{"formula": "tetragonal LiP7", "sg": "#142", "xc": "DFT-r2SCAN", "B/G": 1.56, "longitudinal elastic wave velocity (vl) [km/s]": 4.33, "shear wave velocity [km/s]": 2.55, "average speed of sound [km/s]": 2.82, "ΘD [K]": 303, "theoretical minimum κL [W/(m·K)]": 0.68}
{"formula": "perovskite PrMnO3", "xc": "r2SCAN+U", "remark": "4f levels left out", "net magnetisation without the 4f contribution [μB per formula unit]": 4, "magnetisation excluding the 4f contribution [T]": 0.76, "percentage spin polarisation at EF without 4f moments": 100}
{"formula": "cubic Ba8SrB6N12", "sg": "#221", "case": "electrons as charge carriers", "xc": "r2SCAN+SOC", "Seebeck coefficient α for a doping density of 1e+18/cm³ at room temperature [uV/K]": -423, "Seebeck coefficient α for a doping density of 1e+19/cm³ at room temperature [uV/K]": -245, "Seebeck coefficient α for a doping density of 1e+20/cm³ at room temperature [uV/K]": -141, "Seebeck coefficient α for a doping density of 1e+21/cm³ at room temperature [uV/K]": -50}
{"formula": "trigonal Sr2LaFe2RuO9", "sg": "#164", "xc": "DFT-PBEsol", "bulk modulus [GPa]": 182}
{"formula": "rhombohedral Ca2AsPS6", "sg": "#146", "xc": "MACE-MPA-0+D3(BJ) (machine-learned potential)", "lowest zone-centre optic mode frequency (negative when imaginary) [cm⁻¹]": 58.13}
{"formula": "monoclinic C7H5I2O2Re", "sg": "#12", "xc": "r2SCAN+rVV10", "E_form [eV/atom]": -0.2}
{"formula": "tetragonal La2Cu4Zn3Ga", "sg": "#115", "xc": "DFT-r2SCAN", "nearest-neighbour Cu–Zn distance [Å]": 2.44, "nearest-neighbour Cu–Ga distance [Å]": 2.49, "nearest-neighbour La–Cu distance [Å]": 3.19}
{"formula": "orthorhombic NaLi2GaSb2", "sg": "#26", "xc": "DFT-r2SCAN", "hole effective mass along a [mₑ]": 0.16, "hole mass parallel to the c-axis [mₑ]": 2.3, "effective mass of holes in the b direction [mₑ]": 2.4}
{"formula": "monoclinic Mg2Pt4Zn3", "sg": "#12", "xc": "DFT-r2SCAN", "main component Vzz of the EFG tensor at Mg [×10²¹ V/m²]": 1.38, "EFG asymmetry parameter η at the Mg site": 0.44, "Mg NQCC (absolute value) [MHz]": 6.63, "max. NQR freq. (Mg) [MHz]": 1.92}
{"formula": "a-As17Sb13Se44Te26", "xc": "r2SCAN+rVV10", "remark": "a learned potential made the glass", "mass density (ρ) [g/cm³]": 5.11}
{"formula": "trigonal PdAuAl2", "sg": "#164", "case": "lattice fixed to that of PdAuIn2", "xc": "MACE-MPA-0 (machine-learned potential)", "Voigt–Reuss–Hill shear modulus [GPa]": 9.25, "Hill-averaged Young's modulus [GPa]": 24.81, "elastic stiffness coefficient c11 [GPa]": 38.36, "elastic stiffness coefficient c12 [GPa]": 9.88, "elastic stiffness coefficient c13 [GPa]": 7.28, "elastic stiffness coefficient c33 [GPa]": 140.5}
{"formula": "SrTiO3(100) deposited on BaS(100)", "xc": "r2SCAN+rVV10 with HSE06 band edges", "valence band discontinuity ΔEv (positive if higher in the film) [eV]": -1.46, "conduction band discontinuity ΔEc (positive if higher in the film) [eV]": -1.18}